MgCd2O3 in P-3m1, temperature: 300, bands: hse06, carriers: holes, doping: 19
functional: AMSET (r2SCAN's bands fitted to HSE06's, with spin-orbit coupling)
Seebeck coefficient with 10¹⁹ holes per cm³ at 300 K by AMSET: 524 μV/K
peak power factor with holes at 300 K by AMSET: 164.8 μW/(cm K²)
peak power factor with holes at 300 K by AMSET along the best axis: 232.6 μW/(cm K²)
ratio of the best axis's peak power factor with holes at 300 K by AMSET to the worst axis's at that doping: 1.8
peak figure of merit with holes at 300 K for an assumed lattice: 1.89